Rb2SnCl6(100) covered by LuNbO4(010) was studied in r²SCAN+rVV10 with HSE06 band edges, where its valence offset (film less substrate) equals -0.70 eV and its conduction offset (film less substrate) equals 0.73 eV.

Cmcm CaPtO3(010) on P63/mmc MoTe2(0001) was studied in r²SCAN+rVV10 with HSE06 band edges, where its valence offset (film less substrate) equals -0.22 eV and its conduction offset (film less substrate) equals 1.68 eV.

Bi2O2Se(101) covered by Tm2O2S(0001) was studied in r²SCAN+rVV10 with HSE06 band edges (remark: 4f levels left out), where its valence offset (film less substrate) equals -0.32 eV.

YAlO3(110) covered by hexagonal GaN(10-10) was studied in r²SCAN+rVV10 with HSE06 band edges, where its valence offset (film less substrate) equals 1.82 eV and its conduction offset (film less substrate) equals -2.34 eV.

Ga2AsP(112) [zincblende (110)] covered by GaAs(110), fit 2 was studied in HSE06 (remark: not checked against measurements), where its valence offset (film less substrate) equals 0.22 eV and its conduction offset (film less substrate) equals -0.21 eV.

InGaO3(0001) covered by cubic C(111) was studied in r²SCAN+rVV10 with HSE06 band edges, where its valence offset (film less substrate) equals 0.36 eV and its conduction offset (film less substrate) equals 2.37 eV.

Within r²SCAN+rVV10 with HSE06 band edges, Lu2O3(100) covered by Rb2CaH4(001) is found to have a valence offset (film less substrate) of 0.877 eV and a conduction offset (film less substrate) of -0.412 eV.

Fm-3m CaS(100) on F-43m InP(100), fit 2 was studied in r²SCAN+rVV10 with HSE06 band edges, where its valence offset (film less substrate) equals -1.64 eV and its conduction offset (film less substrate) equals 0.370 eV.

hexagonal CdSe(10-10) covered by RbHoSe2(0001) was studied in r²SCAN+rVV10 with HSE06 band edges (remark: 4f levels left out), where its valence offset (film less substrate) equals 1.80 eV and its conduction offset (film less substrate) equals 2.90 eV.

Within r²SCAN+rVV10 with HSE06 band edges, AlF3(0001) covered by rhombohedral Al2O3(0001), fit 2 is found to have a valence offset (film less substrate) of 3.19 eV and a conduction offset (film less substrate) of 0.643 eV.

CuInS2(101) covered by CuGaSe2(101), fit 2 was studied in r²SCAN+rVV10 (remark: not checked against measurements), where its valence offset (film less substrate) equals 0.14 eV and its conduction offset (film less substrate) equals 0.36 eV.

Within r²SCAN+rVV10 with HSE06 band edges, SrIn2P2(0001) covered by AuI(001), fit 2 is found to have a valence offset (film less substrate) of -0.456 eV and a conduction offset (film less substrate) of 0.644 eV.

TeO3(01-12) covered by Gd3GaO6(110) was studied in r²SCAN+rVV10 with HSE06 band edges (remark: 4f levels left out), where its valence offset (film less substrate) equals 1.96 eV and its conduction offset (film less substrate) equals 4.13 eV.

F-43m InAs(110) on Fd-3m Si(110), fit 2 was studied in r²SCAN+rVV10 with HSE06 band edges, where its valence offset (film less substrate) equals -0.328 eV and its conduction offset (film less substrate) equals -1.15 eV. In experiments on the interface of Si with InAs, the valence band offset is 0.15 eV (in size, photoemission).

Within r²SCAN+rVV10 with dielectric-dependent hybrid r²SCAN band edges, Si(110) covered by AgGaS2(110) (remark: this method missed its lab check) is found to have a valence offset (film less substrate) of -1.37 eV and a conduction offset (film less substrate) of 0.17 eV.

Within r²SCAN+rVV10, InAs(110) covered by InGaAs2(100) [zincblende (110)] (remark: not checked against measurements) is found to have a valence offset (film less substrate) of 0.07 eV and a conduction offset (film less substrate) of 0.28 eV.

AlInP2(100) [zincblende (110)] covered by SiGe(110), fit 3 was studied in r²SCAN+rVV10 (remark: this method missed its lab check), where its valence offset (film less substrate) equals 0.90 eV and its conduction offset (film less substrate) equals -0.22 eV.

P4/nmm LaOCl(001) on Pbam PbZrO3(001) was studied in r²SCAN+rVV10 with HSE06 band edges, where its valence offset (film less substrate) equals -2.53 eV and its conduction offset (film less substrate) equals -0.466 eV.

Within r²SCAN+rVV10 with HSE06 band edges, MoSe2(0001) covered by NaH(100) is found to have a valence offset (film less substrate) of 0.0193 eV and a conduction offset (film less substrate) of 3.51 eV.

Within r²SCAN+rVV10 with HSE06 band edges, GaAs(110) covered by BaMg2As2(0001) is found to have a valence offset (film less substrate) of -0.50 eV and a conduction offset (film less substrate) of -0.24 eV.

R-3m RbHoSe2(10-14) on R-3c Al2O3(0001) was studied in r²SCAN+rVV10 with HSE06 band edges (remark: 4f levels left out), where its valence offset (film less substrate) equals 2.51 eV and its conduction offset (film less substrate) equals -3.12 eV.

P-4m2 AlInP2(112) [zincblende (110)] on P-4m2 AlInAs2(100) [zincblende (110)], fit 4 was studied in r²SCAN+rVV10 with dielectric-dependent hybrid r²SCAN band edges (remark: not checked against measurements), where its valence offset (film less substrate) equals -0.58 eV and its conduction offset (film less substrate) equals 0.20 eV.

Cmcm BaPdS2(010) on P63/mmc MoSe2(0001) was studied in r²SCAN+rVV10 with HSE06 band edges, where its valence offset (film less substrate) equals 0.508 eV and its conduction offset (film less substrate) equals 0.309 eV.

Within r²SCAN+rVV10 with HSE06 band edges, SrMoO4(001) covered by SnO(001) is found to have a valence offset (film less substrate) of 3.77 eV and a conduction offset (film less substrate) of -1.17 eV.

Within r²SCAN+rVV10 with HSE06 band edges, F-43m CdS(110) on P-4m2 InGaAs2(100) [zincblende (110)] is found to have a valence offset (film less substrate) of -1.42 eV and a conduction offset (film less substrate) of 0.127 eV.

Within r²SCAN+rVV10 with HSE06 band edges, P63/mmc InGaO3(10-12) on P-4m2 HgCdTe2(001) [zincblende (100)] is found to have a valence offset (film less substrate) of -3.18 eV and a conduction offset (film less substrate) of -0.32 eV.

Al5C3N(0001) covered by Al4C3(0001) was studied in r²SCAN+rVV10 with HSE06 band edges, where its valence offset (film less substrate) equals 0.186 eV and its conduction offset (film less substrate) equals 0.0284 eV.

KNbO3(010) covered by Ba3MgNb2O9(11-20) was studied in r²SCAN+rVV10 with HSE06 band edges, where its valence offset (film less substrate) equals -0.0861 eV and its conduction offset (film less substrate) equals 0.882 eV.

I-42d ZnSnAs2(110) on I-42d CdSnP2(110) was studied in r²SCAN+rVV10 with HSE06 band edges (remark: not checked against measurements), where its valence offset (film less substrate) equals 0.44 eV and its conduction offset (film less substrate) equals -0.12 eV.

Within r²SCAN+rVV10 with HSE06 band edges, InSb(110) covered by hexagonal MoTe2(0001), fit 3 is found to have a valence offset (film less substrate) of -0.516 eV and a conduction offset (film less substrate) of 0.603 eV.

Within r²SCAN+rVV10 with HSE06 band edges, I-42d MgGeP2(100) on P63mc GaN(11-20) is found to have a valence offset (film less substrate) of 2.10 eV and a conduction offset (film less substrate) of 0.99 eV.

HfSe3(001) covered by KAuO2(011) was studied in r²SCAN+rVV10 with HSE06 band edges, where its valence offset (film less substrate) equals -0.599 eV and its conduction offset (film less substrate) equals 1.47 eV.